Computed values

orthorhombic In2CdGeN4 [Pmn21], temperature: 300, mass of: Ge, mass: 115.0 by Boltzmann equation in r2SCAN, with Ge's mass set to 115 → orientation-averaged phonon thermal conductivity at 300 K from the Boltzmann transport equation using r²SCAN and a modified mass for one element 32.27 W m-1 K-1, largest principal value of the r2SCAN BTE lattice thermal conductivity tensor at 300 K with the mass of one element artificially altered 34.16 W m-1 K-1, lattice thermal conductivity along the least conductive direction at 300 K (BTE, r2SCAN, one element's atomic mass modified) 30.00 W m-1 K-1, ratio of maximum to minimum directional lattice thermal conductivity at 300 K from the Boltzmann transport equation with r2SCAN and an altered atomic mass for one element 1.14, κ_lat (avg., isotopically pure, 300 K, r2SCAN-BTE, mass of one element modified) 33.74 W m-1 K-1, average phonon linewidth-to-frequency ratio at 300 K from the r2SCAN Boltzmann transport equation with the mass of one element modified 0.45 %
orthorhombic AlSc3O6 [Cmc21], temperature: 300, mass of: Sc, mass: 138.9 by Boltzmann equation in r2SCAN, with Sc's mass set to 138.9 → orientation-averaged phonon thermal conductivity at 300 K from the Boltzmann transport equation using r²SCAN and a modified mass for one element 3.96 W m-1 K-1, largest principal value of the r2SCAN BTE lattice thermal conductivity tensor at 300 K with the mass of one element artificially altered 5.13 W m-1 K-1, lattice thermal conductivity along the least conductive direction at 300 K (BTE, r2SCAN, one element's atomic mass modified) 2.81 W m-1 K-1, ratio of maximum to minimum directional lattice thermal conductivity at 300 K from the Boltzmann transport equation with r2SCAN and an altered atomic mass for one element 1.82, κ_lat (avg., isotopically pure, 300 K, r2SCAN-BTE, mass of one element modified) 3.96 W m-1 K-1, average phonon linewidth-to-frequency ratio at 300 K from the r2SCAN Boltzmann transport equation with the mass of one element modified 2.55 %
thortveitite (Sc2Si2O7) [C2/m], temperature: 300, mass of: Si, mass: 47.9 by Boltzmann equation in r2SCAN, with Si's mass set to 47.9 → orientation-averaged phonon thermal conductivity at 300 K from the Boltzmann transport equation using r²SCAN and a modified mass for one element 9.37 W m-1 K-1, largest principal value of the r2SCAN BTE lattice thermal conductivity tensor at 300 K with the mass of one element artificially altered 10.14 W m-1 K-1, lattice thermal conductivity along the least conductive direction at 300 K (BTE, r2SCAN, one element's atomic mass modified) 8.73 W m-1 K-1, ratio of maximum to minimum directional lattice thermal conductivity at 300 K from the Boltzmann transport equation with r2SCAN and an altered atomic mass for one element 1.16, κ_lat (avg., isotopically pure, 300 K, r2SCAN-BTE, mass of one element modified) 9.38 W m-1 K-1, average phonon linewidth-to-frequency ratio at 300 K from the r2SCAN Boltzmann transport equation with the mass of one element modified 1.96 %
rhombohedral Ga4ZnSb4Te [R3m], temperature: 300, grain: 20, mass of: Zn, mass: 200.6 by Boltzmann equation in r2SCAN+rVV10, with Zn's mass set to 200.6 → orientation-averaged phonon thermal conductivity at 300 K from the Boltzmann transport equation using r²SCAN and a modified mass for one element 10.40 W m-1 K-1, largest principal value of the r2SCAN BTE lattice thermal conductivity tensor at 300 K with the mass of one element artificially altered 12.56 W m-1 K-1, lattice thermal conductivity along the least conductive direction at 300 K (BTE, r2SCAN, one element's atomic mass modified) 6.07 W m-1 K-1, ratio of maximum to minimum directional lattice thermal conductivity at 300 K from the Boltzmann transport equation with r2SCAN and an altered atomic mass for one element 2.07, κ_lat (avg., isotopically pure, 300 K, r2SCAN-BTE, mass of one element modified) 10.76 W m-1 K-1, average phonon linewidth-to-frequency ratio at 300 K from the r2SCAN Boltzmann transport equation with the mass of one element modified 0.72 %
trigonal Rh2Al4O9 [P-3c1], temperature: 300, mass of: Rh, mass: 69.7 by Boltzmann equation in r2SCAN, with Rh's mass set to 69.7 → orientation-averaged phonon thermal conductivity at 300 K from the Boltzmann transport equation using r²SCAN and a modified mass for one element 28.23 W m-1 K-1, largest principal value of the r2SCAN BTE lattice thermal conductivity tensor at 300 K with the mass of one element artificially altered 28.30 W m-1 K-1, lattice thermal conductivity along the least conductive direction at 300 K (BTE, r2SCAN, one element's atomic mass modified) 28.09 W m-1 K-1, ratio of maximum to minimum directional lattice thermal conductivity at 300 K from the Boltzmann transport equation with r2SCAN and an altered atomic mass for one element 1.01, κ_lat (avg., isotopically pure, 300 K, r2SCAN-BTE, mass of one element modified) 28.47 W m-1 K-1, average phonon linewidth-to-frequency ratio at 300 K from the r2SCAN Boltzmann transport equation with the mass of one element modified 0.63 %
tetragonal ordered AgIn0.5Ga0.5Te2 [I-4], temperature: 300, mass of: Ag, mass: 35.0 by Boltzmann equation in r2SCAN, with Ag's mass set to 35 → orientation-averaged phonon thermal conductivity at 300 K from the Boltzmann transport equation using r²SCAN and a modified mass for one element 2.90 W m-1 K-1, largest principal value of the r2SCAN BTE lattice thermal conductivity tensor at 300 K with the mass of one element artificially altered 2.98 W m-1 K-1, lattice thermal conductivity along the least conductive direction at 300 K (BTE, r2SCAN, one element's atomic mass modified) 2.74 W m-1 K-1, ratio of maximum to minimum directional lattice thermal conductivity at 300 K from the Boltzmann transport equation with r2SCAN and an altered atomic mass for one element 1.09, κ_lat (avg., isotopically pure, 300 K, r2SCAN-BTE, mass of one element modified) 2.92 W m-1 K-1, average phonon linewidth-to-frequency ratio at 300 K from the r2SCAN Boltzmann transport equation with the mass of one element modified 2.42 %